First-principles data

formula & space group & system & functional & remark & result \\
\hline
Zr2Rh5AlB2 & P4/mbm & - & r²SCAN & - & volume 13.4 Å³/atom \\
Cr4PtGa17 & F-43m & - & r²SCAN & - & field gradient Vzz (Cr) -0.83 ×10²¹ V/m²; field gradient's asymmetry (Cr) 0.65; quadrupole coupling size (Cr) 3.00 MHz; highest NQR line (Cr) 1.60 MHz \\
In3Ga4P6As & R3m & -1.5% biaxial strain in the (0001) plane & HSE & - & lowest optical phonon at the zone centre (negative if imaginary) 36.14 cm⁻¹ \\
rhombohedral Ca$_3$Pd$_8$Au & R3m & - & r²SCAN & - & colour CIELAB (L*) 79; colour CIELAB (a*) 2; colour CIELAB (b*) 5; colour CIELAB (C*) 5 \\
triclinic Rb$_3$HS & P-1 & - & r2SCAN+rVV10 & - & hole mass (at 8° from a) 4.2 m_e; hole mass (at 10° from the normal to the ac plane) 8.3 m_e; hole mass (at 11° from the normal to the ab plane) 18 m_e \\
ScPt$_3$ (111) with a Zr$_2$InN (0001) overlayer & - & - & r2SCAN+rVV10 & - & work of separation 4.93 J/m²; shortest distance across 2.69 Å; contact potential -0.38 eV \\
melt-quenched amorphous (SiO$_2$)$_{0.683}$(La$_2$O$_3$)$_{0.22}$(TiO$_2$)$_{0.098}$ & - & - & r2SCAN+rVV10 & a learned potential made the glass & harmonic heat capacity (100 K) 0.209 J/(g K); harmonic heat capacity (150 K) 0.304 J/(g K); harmonic heat capacity (200 K) 0.379 J/(g K); harmonic heat capacity (250 K) 0.438 J/(g K); harmonic heat capacity (300 K) 0.486 J/(g K); harmonic heat capacity (400 K) 0.554 J/(g K) \\
tetragonal CoPt$_9$In$_2$ & P4/mmm & - & r²SCAN & - & magnetic moment 0.28 μB/atom \\
orthorhombic YNi(SO$_4$)(OH)$_3$ & Pnma & - & r2SCAN+U & - & field gradient Vzz (S) -1.02 ×10²¹ V/m²; field gradient's asymmetry (S) 0.41; quadrupole coupling size (S) 1.71 MHz; highest NQR line (S) 0.882 MHz \\
Ge3O4 & P42/mbc & at 600 K & r²SCAN & - & median speed (heat carriers along the worst direction) 2.4 km/s; median lifetime (heat carriers along the worst direction) 11 ps \\
tetragonal Ag$_2$ZnSiTe$_4$ & I-42m & - & SevenNet-l3i5 (machine-learned potential) & - & lowest optical phonon at the zone centre (negative if imaginary) 26.65 cm⁻¹ \\
tetragonal Sc$_2$AgGa$_2$ & P4/mbm & - & r²SCAN & - & bulk modulus 90 GPa \\
monoclinic CsFeP$_2$S$_7$ & C2 & - & r2SCAN+rVV10 & - & electron effective mass 6.00 m_e \\
Bi4V2O11 & Cm & - & r²SCAN & - & mean Bader basin volume (Bi) 19.6 Å³; mean Bader basin volume (V) 7.5 Å³; mean Bader basin volume (O) 14.9 Å³ \\
trigonal Y$_4$Bi$_2$S$_9$ & P-3c1 & - & r2SCAN shifted to the HSE06 gap+SOC & - & refractive index at 589 nm (across c) 3.21; refractive index at 589 nm (along c) 3.17 \\
Al₂SSeTe & P1, #1 & - & r²SCAN & - & onset of strong absorption (10 per μm) 3.481 eV; reflectance at 589 nm 20.05 %; refractive index at 589 nm 2.621; extinction coefficient at 589 nm 0.017; refractive index at 193 nm 2.294; extinction coefficient at 193 nm 2.170 \\
η-carbide-type W$_3$Co$_3$N & - & - & r²SCAN & - & net spin moment (with spin-orbit coupling) 5.39 μB per formula unit \\
monoclinic Sc$_4$BBr$_2$Cl$_3$ & C2/m & - & r²SCAN & - & unscreened plasma energy of free electrons 2.06 eV; least unscreened plasma energy over polarisations 0.62 eV; lowest plasmon 1.25 eV; width of clear window above plasmon 0.00 eV; sunlight absorbed by an opaque piece 72 %; daylight through a 10 nm film 58 % \\
CsRbSnTeS2 & C2/m & - & r2SCAN+rVV10 & - & bulk modulus 15 GPa \\
CaB4 & P4/mbm & (211) surface & r²SCAN & - & surface energy 2.01 J/m2 \\
NaCl & - & - & r²SCAN & - & mean Bader basin volume (Na) 9.1 Å³; mean Bader basin volume (Cl) 35.0 Å³ \\
Tl2CrPaS4 & P2/m & - & r²SCAN & - & states at the Fermi level per eV per atom of its element (Tl 6s) 0.010; states at the Fermi level per eV per atom of its element (Tl 6p) 0.21; states at the Fermi level per eV per atom of its element (Cr 3d) 0.57; states at the Fermi level per eV per atom of its element (Pa 6d) 0.19; states at the Fermi level per eV per atom of its element (Pa 5f) 0.53; states at the Fermi level per eV per atom of its element (S 3p) 0.069 \\
monoclinic Co$_5$MnAu$_6$O$_{12}$ & C2/m & - & HSE & the magnetic order is undecided & largest atomic moment 3.37 μB; magnetisation 0.17 T \\
Ac2AgPuO8 & P-1 & - & r²SCAN & - & electron effective mass 1.60 m_e \\